Simulation summary

PBE+D3(BJ) predicts that wurtzite cadmium(II) selenide has a unit cell volume (4 atoms) of 114.6 Å³.
DFT (LDA) gives Zn2GeO3 in #156 a unit cell volume of 75.54 Å³ and a number of formula units Z of 1.
rVV10 predicts that Heusler TiPd2In has a unit cell volume (16 atoms) of 273.5 Å³ and a volume per atom of 17.09 Å³.
DFT-r2SCAN gives Cr3NiN in #115 a unit cell volume of 52.09 Å³, a number of formula units Z of 1 and a volume per atom of 10.42 Å³.
DFT (LDA) gives rutile (titania) a unit cell volume of 60.35 Å³, a number of formula units Z of 2 and a volume per atom of 10.06 Å³.
DFT-PBEsol predicts that Sn3Ge4Si3 in #8 has a unit cell volume of 498.8 Å³ and a number of atoms in the cell of 20.
PBE+D3(BJ) predicts that Nb3WS8 in #44 has a unit cell volume of 441.8 Å³, a number of atoms in the cell of 24 and a volume per atom of 18.41 Å³.
DFT-PBEsol gives LaPd2B2C in #139 a unit cell volume of 157.3 Å³ and a number of atoms in the cell of 12.
MACE-MPA-0 (machine-learned potential) predicts that Tl2Te5 in #87 has a unit cell volume of 492.1 Å³ and a number of formula units Z of 2.
DFT-PBEsol gives HfCoP in #62 a unit cell volume of 158.2 Å³ and a number of formula units Z of 4.
rVV10 gives hafnium(IV) selenide (HfSe2) in #194 a unit cell volume of 154.0 Å³ and a number of atoms in the cell of 6.
DFT-r2SCAN predicts that Li4In in #12 has a unit cell volume (Z = 4) of 370.0 Å³ and a volume per atom of 18.50 Å³.
DFT-r2SCAN predicts that W4MnSi3 in #140 has a unit cell volume (32 atoms) of 442.6 Å³.
OFR2 gives hcp holmium a unit cell volume (2 atoms) of 61.16 Å³.
r2SCAN+rVV10 gives EuZrSb2 in #166 a unit cell volume (hexagonal axes) of 343.0 Å³ and a number of formula units Z of 3.
DFT-PBEsol gives MgSnSb2 in #160 a unit cell volume (hexagonal axes) of 409.6 Å³ and a number of atoms in the cell of 12.